Simulation summary

CuInSr in #11 / r2SCAN / ⟨q_Bader⟩(Sr): 1.26 e / ⟨q_Bader⟩(Cu): -0.57 e / ⟨q_Bader⟩(In): -0.69 e
C32H26CrN6S8 in #2 / r2SCAN+rVV10 / E_above_hull: 215 meV/atom / cohesive energy (E_coh): 5.00 eV per atom / theoretical density: 1.54 g cm⁻³
CrN4Tb2 in #11 / r2SCAN (remark: 4f levels left out) / E_above_hull: 47 meV/atom / theoretical density: 7.55 g cm⁻³
Mg3Se2Te in #44 / PET-MAD-S 1.6 (machine-learned potential) / volume per atom: 29 A^3/atom
ramsdellite MnO2 in Pnma / r2SCAN+U and HSE06 / static dielectric constant ε0: 15; vs observed: MnO2 (pyrolusite, P42/mnm): static permittivity 12.8 (at 1 MHz)
Al2LiN4Nb in #31 / r2SCAN, at 0 K, by one route / spontaneous polarization Ps: 122.3 μC/cm2
CSiTi3 in #63 / r2SCAN / theoretical density: 4.51 g cm⁻³ / energy above the convex hull of competing phases: 8 meV/atom / cohesive energy (E_coh): 6.13 eV per atom / density of states at the Fermi energy: 0.61 per eV per atom
CuInMo2O8 in #15 / r2SCAN+SOC (remark: The undoped crystal's own electrons and holes change the coefficient by 10 μV/K or more up to 10¹⁹ per cm³ at 600 K and up to 10²⁰ at 900 K, and the second set's often at heavier doping and lower temperature too. Those values, of which some even have their sign reversed, hang on the gap, and on giving electrons and holes the same relaxation time. r2SCAN usually makes a gap too narrow. HSE06 gives these bands a gap of 1.18 eV) / undoped electrical conductivity over relaxation time at 300 K: 0.00021 ×10¹⁸ per Ω m s / undoped electrical conductivity over relaxation time at 600 K: 0.079 ×10¹⁸ per Ω m s / undoped electrical conductivity over relaxation time at 900 K: 0.63 ×10¹⁸ per Ω m s
Zr2AgIn5 in Pbam / r2SCAN / Vzz at the Ag nucleus: 5.15 ×10²¹ V/m² / Ag quadrupolar asymmetry parameter ηQ: 0.08
CuGaSe4Sn in #82 / r2SCAN+rVV10 / minimum Cu–Se interatomic distance: 2.41 Å / minimum Ga–Se interatomic distance: 2.42 Å / minimum Sn–Se interatomic distance: 2.56 Å
D019 Ni3Zr, Ni vacancy hopping, path: the easiest / r2SCAN on a learned potential's paths / migration energy: 1.71 eV
Mg2Cd3TeS4 in I-4m2, S on Te's site, in the growth that favours it most / r2SCAN+rVV10 with HSE06 band edges (remark: Its formation energy is below zero at every Fermi level, so either the crystal takes up this defect in bulk, or a competing phase that would limit it isn't listed) / energy of formation for net charge 0 with the electron chemical potential at the VBM: -0.20 eV
CuRh2Sc4 in #166 / r2SCAN / bare Drude plasma energy: 4.05 eV / lowest bare plasma energy over all polarisations: 3.87 eV / position of the lowest plasmon resonance: 12.25 eV / quasi-static Q_LSPR (−ε1/ε2) at 633 nm: 0.33 / solar-weighted absorptance of an optically thick sample: 46 % / luminous transmittance T_lum for a 10 nm thin film: 37 %
SSb2Te3Y6 in #12 / r2SCAN+rVV10 / CIELAB lightness L*: 58 / CIE a*: 1 / b* (CIELAB color): -6 / chroma C*: 6
Ge2Sn in #119 / HSE12s / calculated energy gap: 0.0 eV
Sr0.25Ba0.75Bi2Ta2O9 in #139, randomly mixed alloy / HSE06 (remark: The cell didn't keep the structure that is given, since the atoms of one kind of site moved 0.51 Å together, so its values are those of a distorted form) / calculated band gap with SOC: 3.33 eV / calculated min. direct gap: 3.87 eV
CoSc(110) slab in #221, 10.9 Å slab / HSE06 / magnetic moment per atom: 0.2 μB per atom
szomolnokite (FeSO4·H2O) / PBE0 / single-crystal elastic constant C33: 65.4 GPa / single-crystal elastic constant C44: 24.6 GPa / single-crystal elastic constant C66: 31.5 GPa
Ca2Na3O6Rh in #12 / r2SCAN shifted to the HSE06 gap / long-wavelength refractive index: 2.27 / ion-clamped dielectric constant: 5.15 / long-wavelength refractive-index anisotropy: 0.272 / birefringence (λ = 589 nm): 1.976 / photon energy at which the direct absorption coefficient reaches 1 μm⁻¹: 1.80 eV
Rh6YZn5 in #71 / r2SCAN / volume-specific absorption cross-section σ_abs/V of a small sphere in H₂O (400–700 nm): 18 μm²/μm³ / volume-specific absorption cross-section σ_abs/V of a small sphere in H₂O (700–1350 nm): 6.8 μm²/μm³
Na2P3Si3 in #12 / r2SCAN / average Bader volume of Na: 10.4 Å³ / average Bader volume of Si: 16.3 Å³ / average Bader volume of P: 33.8 Å³
Sb2SeTe2 in #10, isolated sheet, 3-layer / PET-OMAD-S+D3(BJ) (machine-learned potential) / cleaving energy: 0.8 J m-2
C20H14O4 in P-1 / r2SCAN+rVV10 / hole effective mass at 10° from the a axis: 21 m_0 / hole effective mass at 5° from the b axis: 28 m_0
GaMgNO in #29, absolute temperature 300 K / r2SCAN / median free path ℓ of the phonons that carry heat: 180 nm / median vg of heat-carrying phonons: 3.7 km s⁻¹ / median phonon lifetime (heat-carrying modes): 42 ps
P6222 NbGe2(10-10) on Pm-3m PbTiO3(110) / r2SCAN+rVV10 / minimum distance across the interface d_min: 2.01 Å
AgCuIn4 in #69, Pt replacing Cu, on 1 of 4 sublattice sites / PBEsol (remark: doubtful: the average over energy may be far from the value at the Fermi level itself, and can even change the other way) / average DOS within approximately ±0.4 eV of the Fermi level: 0.368 states/eV per atom
BClO7Tm4 in #14, O self-interstitial / r2SCAN with HSE06 band edges / 300 K emission peak width (FWHM) for capture of a CBM electron by the -1 charge state: 0.82 eV
AgTa0.75Nb0.25O3/YScO3 on AgTa0.75Nb0.25O3(001) / a dielectric-dependent hybrid+SOC (remark: this method failed a lab check: barrier for electrons) / ΔEc (second layer relative to the first layer): 3.136 eV
Ni4SbSc in #216 / PET-OMat-S (machine-learned potential) / lowest zone-center optical phonon frequency (negative if imaginary): -61.54 1/cm
MnRh3Y2 in #166 / r2SCAN / K0: 133 GPa
Ta4Zn5 in I4/mmm / r2SCAN / Ta 5d orbital occupancy per atom: 4.4 / occupied Ta 5d band center relative to the Fermi level: -2.11 eV / Zn 3d orbital occupancy per atom: 9.9 / occupied Zn 3d band center relative to the Fermi level: -7.33 eV
Ir4RaS8 in #12 / r2SCAN / electron effective mass at 17° from the c axis: 1.5 m_0 / electron effective mass along b: 1.7 m_0 / effective mass of conduction electrons along a direction inclined 17° to the reciprocal lattice vector a*: 2.6 m_0